r2SCAN meta-GGA gives KMg(NH)(NH2) in Pnma a ΔE_f of -0.58 eV atom⁻¹.
r2SCAN meta-GGA gives Ti2CoIr2AgAl2 in P-4m2, #115 a ΔE_f of -0.71 eV atom⁻¹.
r2SCAN+U gives RbMnPuBr6 in P-31c, #163 a ΔE_f of -1.76 eV atom⁻¹.
WC gives Y3CdN in P4/mmm, #123 (remark: doubtful: it includes the strain energy of another functional's geometry) a ΔE_f of -0.91 eV atom⁻¹.
r2SCAN meta-GGA predicts that Ni3Sb2Se2 in C2/m, #12 has a ΔE_f of -0.26 eV atom⁻¹.
r2SCAN meta-GGA predicts that CaNi2In2 in P4/nmm, #129 has a ΔE_f of -0.24 eV atom⁻¹.
r2SCAN meta-GGA gives TiNb2Rh3 in Cmmm a ΔE_f of -0.55 eV atom⁻¹.
MACE-MPA-0 (machine-learned potential) gives HfAu in P4/nmm, #129 a ΔE_f of -0.55 eV atom⁻¹.
r2SCAN+rVV10 predicts that CuNiFeTe3 in P2_1/m, #11 has a ΔE_f of -0.13 eV atom⁻¹.
PBE+D3 gives KIn(TeO3)2 in Pnma, #62 a ΔE_f of -1.39 eV atom⁻¹.
BEEF-vdW gives orthorhombic lead chloride a ΔE_f of -1.33 eV atom⁻¹. As measured, it has a formation enthalpy of -359.4 kJ/mol (C23, 298.15 K).
TPSS gives Pt4Si3Ge5 in P-43m, #215 a ΔE_f of -0.29 eV atom⁻¹.
PET-OMat-S (machine-learned potential) predicts that NbV5 in Cmmm, #65 has a ΔE_f of 0.04 eV atom⁻¹.
HSE06 hybrid DFT gives MgPtAl in P6_3/mmc, #194 (remark: doubtful: it includes the strain energy of another functional's geometry) a ΔE_f of -0.91 eV atom⁻¹.
r2SCAN meta-GGA gives Zr3RuZn2 in P4/mmm a ΔE_f of -0.44 eV atom⁻¹.
r2SCAN meta-GGA gives KZnAs in P63/mmc a ΔE_f of -0.61 eV atom⁻¹.
r2SCAN meta-GGA predicts that Ag2Sn in C2/c, #15 has a ΔE_f of 0.07 eV atom⁻¹.
r2SCAN meta-GGA gives a random alloy of Be0.967Ag0.033Se in F-43m a ΔE_f of -0.89 eV atom⁻¹.
r2SCAN meta-GGA gives LuCuO2 in P63/mmc a ΔE_f of -2.58 eV atom⁻¹.
r2SCAN meta-GGA gives Zr5Si3 in I4/mcm, #140 a ΔE_f of -0.84 eV atom⁻¹. In the lab, Zr5Si3 (P63/mcm) shows a formation enthalpy of -0.7952 eV/atom (298 K).
r2SCAN+U predicts that La2MoO6 in I4_1/acd, #142 has a ΔE_f of -3.15 eV atom⁻¹.
r2SCAN+rVV10 gives C17H9ClN2O2 in P-1, #2 a ΔE_f of -0.10 eV atom⁻¹.
r2SCAN meta-GGA gives 2-manganese tetraphosphide a ΔE_f of -0.34 eV atom⁻¹.
DFT (PBEsol) gives Co3Cu in Imm2 a ΔE_f of 0.12 eV atom⁻¹.